DFT results

Y2Pd15Ag2 [R-3m] by DFT (r2SCAN) -> calculated band gap 0.0 eV
Ti4Ge2SnPb [P2/m] by DFT (LDA) -> calculated band gap 0.0 eV
B2AsSb [R3m] by sX-LDA -> calculated band gap 1.0 eV
Li2MgSnTe4 [I-4] by HSE12 -> calculated band gap 2.3 eV
KTlVCl4 [I4mm] by hybrid DFT (HSE06) -> calculated band gap 3.8 eV
MgHg(SO4)2 [C2/m] by hybrid DFT (HSE06) -> calculated band gap 4.6 eV
Zr2Mo2CrC5 [R3m], +2% uniaxial strain along [0001], other dimensions held by DFT-PBEsol -> calculated band gap 0.0 eV
Mg3Cd3S4Se2 [P3m1], on the lattice of Mg3Zn3S4Se2 by DFT (LDA) -> calculated band gap 1.4 eV